Computed values

Q: What does r²SCAN give for YMgAu6 (C2/m, #12)?
A: The E_above_hull is 38 meV per atom, the cohesive energy per atom is 3.84 eV per atom, the DOS(EF) is 0.33 per eV per atom, the γ_band is 6.24 mJ/(mol K²), the ρ is 14.43 g cm⁻³ and the formation enthalpy with spin-orbit coupling is -0.550 eV per atom.

Task: estimate the r²SCAN result for NiIr8 (I4/mmm, #139).
Answer: E_above_hull 33 meV per atom, cohesive energy per atom 6.82 eV per atom, DOS(EF) 1.06 per eV per atom, γ_band 22.59 mJ/(mol K²), ρ 21.23 g cm⁻³ and formation enthalpy with spin-orbit coupling 0.019 eV per atom

Q: What does r2SCAN+rVV10, harmonic, at constant volume give for GaSi2Sb (I-42d) (element: Si)?
A: The harmonic phonon specific heat Cph at 298 K using the r2SCAN functional is 88.4 J/(mol K).

Q: What does r2SCAN+rVV10 give for Y5AlTe4 (I4/m, #87)?
A: The E_above_hull is 13 meV per atom, the cohesive energy per atom is 4.91 eV per atom, the DOS(EF) is 0.36 per eV per atom, the γ_band is 8.5 mJ/(mol K²), the ρ is 5.65 g cm⁻³ and the formation enthalpy with spin-orbit coupling is -1.360 eV per atom.

Task: estimate the PBEsol+DMFT at 600 K with a fixed double counting result for Ni2Al2Si (P-3m1, #164) (double counting: fixed, bands: pbesol, kelvin: 600).
Answer: proportion of states on the magnetic ions at the poorer edge of the DMFT band gap, defined as 0 if the gap is absent or set by a broad band 0.00 % and electronic heat capacity coefficient by DMFT 3.0 mJ/(mol K²)

Task: estimate the r2SCAN+rVV10 result for BaGa2Se4 (I422, #97).
Answer: heat capacity Cv at 50 K 70.0 J/(mol K), heat capacity Cv at 100 K 122.5 J/(mol K), heat capacity Cv at 200 K 156.8 J/(mol K), heat capacity Cv at 298 K 165.9 J/(mol K), heat capacity Cv at 600 K 172.2 J/(mol K) and heat capacity Cv at 1000 K 173.6 J/(mol K)

Task: estimate the r²SCAN result for Sr3Ru2O7 (Ccce).
Answer: heat capacity Cv at 50 K 48 J/(mol K), heat capacity Cv at 100 K 120 J/(mol K), heat capacity Cv at 200 K 208 J/(mol K), heat capacity Cv at 298 K 247 J/(mol K), heat capacity Cv at 600 K 284 J/(mol K) and heat capacity Cv at 1000 K 294 J/(mol K)

Task: estimate the r²SCAN result for Cr2CoRu (Pmmm).
Answer: E_above_hull 159 meV per atom, cohesive energy per atom 4.34 eV per atom, DOS(EF) 1.24 per eV per atom, γ_band 11.68 mJ/(mol K²) and ρ 8.56 g cm⁻³

Task: estimate the r2SCAN+rVV10 result for CsHoS2 (R-3m, #166).
Answer: vibrational contribution to the entropy at 50 K 22.8 J/(mol K), vibrational contribution to the entropy at 100 K 58.4 J/(mol K), vibrational contribution to the entropy at 200 K 112.8 J/(mol K), vibrational contribution to the entropy at 298 K 149.2 J/(mol K), vibrational contribution to the entropy at 600 K 216.8 J/(mol K) and vibrational contribution to the entropy at 1000 K 267.6 J/(mol K)

Task: estimate the r²SCAN result for Ti5Zn2Sn (I4/mmm, #139).
Answer: E_above_hull 25 meV per atom, cohesive energy per atom 3.98 eV per atom, DOS(EF) 0.64 per eV per atom, γ_band 12.08 mJ/(mol K²), ρ 6.04 g cm⁻³ and formation enthalpy with spin-orbit coupling -0.278 eV per atom

Task: estimate the PBEsol+DMFT result for Ti3TaC3 (Cmcm, #63).
Answer: electronic heat capacity coefficient 6.944 mJ/(mol K²)

Task: estimate the r2SCAN+DMFT at 600 K with a fixed double counting result for Zr2Co2NiCuAl2 (R3m, #160) (double counting: fixed, bands: r2scan, kelvin: 600).
Answer: proportion of states on the magnetic ions at the poorer edge of the DMFT band gap, defined as 0 if the gap is absent or set by a broad band 0.00 % and electronic heat capacity coefficient by DMFT 29.6 mJ/(mol K²)

Q: What does r2SCAN+U give for Sc2V4O9 (P2/c, #13)?
A: The vibrational contribution to the entropy at 50 K is 6 J/(mol K), the vibrational contribution to the entropy at 100 K is 38 J/(mol K), the vibrational contribution to the entropy at 200 K is 140 J/(mol K), the vibrational contribution to the entropy at 298 K is 238 J/(mol K), the vibrational contribution to the entropy at 600 K is 464 J/(mol K) and the vibrational contribution to the entropy at 1000 K is 645 J/(mol K).

Task: estimate the r2SCAN, harmonic result for calcium polonide (CaPo) (Fm-3m, #225).
Answer: r2SCAN first phonon gap ω_top/ω_bottom (no gap = 1) 1.55, zero-point energy (ZPE) calculated with r2SCAN 19.7 meV per atom and harmonic vibrational entropy at 298 K from r2SCAN 90.4 J/(mol K)

Task: estimate the r²SCAN result for Mg2In3Ga4 (P-1, #2).
Answer: E_above_hull 85 meV per atom, cohesive energy per atom 2.46 eV per atom, DOS(EF) 0.36 per eV per atom, γ_band 7.65 mJ/(mol K²) and ρ 5.75 g cm⁻³

Task: estimate the r2SCAN+rVV10 result for a-Nb0.67Ta0.33Ox (remark: a learned potential made the glass).
Answer: phonon entropy Sph (T = 300 K) 2.38 k_B per atom and energy of zero-point motion 71.8 meV per atom

Q: What does r2SCAN+U give for BaLa2Cr2O7 (I4/mmm, #139)?
A: The vibrational contribution to the entropy at 50 K is 17 J/(mol K), the vibrational contribution to the entropy at 100 K is 66 J/(mol K), the vibrational contribution to the entropy at 200 K is 172 J/(mol K), the vibrational contribution to the entropy at 298 K is 260 J/(mol K), the vibrational contribution to the entropy at 600 K is 445 J/(mol K) and the vibrational contribution to the entropy at 1000 K is 593 J/(mol K).

Q: What does PBEsol+DMFT give for Ti3TaO (Pm-3m)?
A: The electronic heat capacity coefficient is 7.125 mJ/(mol K²).

Task: estimate the PBEsol+DMFT result for ZrNbSe4 (P2/m, #10).
Answer: electronic heat capacity coefficient 6.954 mJ/(mol K²)

Q: What does r²SCAN give for BOYS (Sr3Y(BO3)3) (R-3, #148)?
A: The heat capacity Cv at 50 K is 59 J/(mol K), the heat capacity Cv at 100 K is 141 J/(mol K), the heat capacity Cv at 200 K is 226 J/(mol K), the heat capacity Cv at 298 K is 274 J/(mol K), the heat capacity Cv at 600 K is 346 J/(mol K) and the heat capacity Cv at 1000 K is 376 J/(mol K).

Task: estimate the PBEsol+DMFT result for the (100) face of Ni3Ge (I4/mmm, #139) (3.6 Å film).
Answer: electronic heat capacity coefficient 21.476 mJ/(mol K²)

Task: estimate the PBEsol result for MgBePN3 (Cm, #8).
Answer: mean clamped-ion dielectric constant 4.489, mean coefficient of linear thermal expansion at T = 300 K 7.149 10⁻⁶/K, Grüneisen coefficient at a temperature of 300 K 1.457, molar heat capacity at constant pressure and 300 K 89.10 J/(mol K), S(298.15 K) 63.06 J/(mol K) and polarization-averaged long-wavelength refractive index 2.119

Q: What does r²SCAN give for Sr2Ni4SbAs3 (P-4m2)?
A: The E_above_hull is 69 meV per atom, the cohesive energy per atom is 3.97 eV per atom, the DOS(EF) is 0.61 per eV per atom, the γ_band is 14.3 mJ/(mol K²), the ρ is 6.96 g cm⁻³ and the formation enthalpy with spin-orbit coupling is -0.633 eV per atom.

Task: estimate the r²SCAN result for Rb8Au2HgO (P-1, #2).
Answer: E_above_hull 58 meV per atom, cohesive energy per atom 1.72 eV per atom, DOS(EF) 0.35 per eV per atom, γ_band 10.0 mJ/(mol K²), ρ 3.82 g cm⁻³ and formation enthalpy with spin-orbit coupling -0.369 eV per atom

Q: What does r2SCAN+rVV10 give for Ni2SbSe2 (P63/mmc, #194)?
A: The E_above_hull is 29 meV per atom, the cohesive energy per atom is 3.92 eV per atom, the DOS(EF) is 0.40 per eV per atom, the γ_band is 4.70 mJ/(mol K²), the ρ is 7.31 g cm⁻³ and the formation enthalpy with spin-orbit coupling is -0.316 eV per atom.

Q: What does r²SCAN give for rorisite (calcium chloride fluoride) (CaClF) (P4/nmm, #129)?
A: The vibrational contribution to the entropy at 50 K is 4.8 J/(mol K), the vibrational contribution to the entropy at 100 K is 21.9 J/(mol K), the vibrational contribution to the entropy at 200 K is 57.0 J/(mol K), the vibrational contribution to the entropy at 298 K is 83.1 J/(mol K), the vibrational contribution to the entropy at 600 K is 132.6 J/(mol K) and the vibrational contribution to the entropy at 1000 K is 170.4 J/(mol K).

Q: What does r²SCAN give for Ni2Zn3Ge (Fd-3m, #227)?
A: The heat capacity Cv at 50 K is 48.0 J/(mol K), the heat capacity Cv at 100 K is 99.0 J/(mol K), the heat capacity Cv at 200 K is 132.6 J/(mol K), the heat capacity Cv at 298 K is 141.6 J/(mol K), the heat capacity Cv at 600 K is 147.6 J/(mol K) and the heat capacity Cv at 1000 K is 148.8 J/(mol K).

Q: What does r2SCAN, harmonic give for Fe6GaB2 (Immm, #71)?
A: The r2SCAN first phonon gap ω_top/ω_bottom (no gap = 1) is 1.23, the zero-point energy (ZPE) calculated with r2SCAN is 51.2 meV per atom and the harmonic vibrational entropy at 298 K from r2SCAN is 213.3 J/(mol K).

Task: estimate the r²SCAN result for SrPd(SeO3)2 (C2/c, #15).
Answer: heat capacity Cv at 50 K 49 J/(mol K), heat capacity Cv at 100 K 101 J/(mol K), heat capacity Cv at 200 K 160 J/(mol K), heat capacity Cv at 298 K 193 J/(mol K), heat capacity Cv at 600 K 231 J/(mol K) and heat capacity Cv at 1000 K 242 J/(mol K)

Q: What does r²SCAN give for Ca2Rh4InGa3 (P-4m2, #115)?
A: The E_above_hull is 30 meV per atom, the cohesive energy per atom is 4.38 eV per atom, the DOS(EF) is 0.35 per eV per atom, the γ_band is 8.4 mJ/(mol K²) and the ρ is 7.19 g cm⁻³.

Q: What does r2SCAN+rVV10 give for amorphous In52Si28W20 oxide (remark: a learned potential made the glass)?
A: The phonon entropy Sph (T = 300 K) is 2.42 k_B per atom and the energy of zero-point motion is 76.8 meV per atom.

Q: What does r2SCAN+rVV10 give for K4Np3TiS8 (R-3m, #166)?
A: The E_above_hull is 37 meV per atom, the cohesive energy per atom is 4.83 eV per atom, the DOS(EF) is 0.16 per eV per atom, the γ_band is 5.9 mJ/(mol K²), the ρ is 4.78 g cm⁻³ and the formation enthalpy with spin-orbit coupling is -1.801 eV per atom.